DFT results

Q: What does HSE06+BSE give for Cd1 Na1 O4 P1 (I-4, #82) (+1.5% (100) biaxial strain)?
A: The binding energy E_bind of the lowest momentum-direct exciton is 1.214 eV, the energy of the lowest optically active exciton is 4.435 eV and the index of refraction n at a wavelength of 589 nm accounting for electron-hole attraction is 1.668.

Task: estimate the HSE06+BSE result for C6H4BrNO2 (P1) (at 2 GPa).
Answer: binding energy E_bind of the lowest momentum-direct exciton 2.289 eV and energy of the lowest optically active exciton 2.946 eV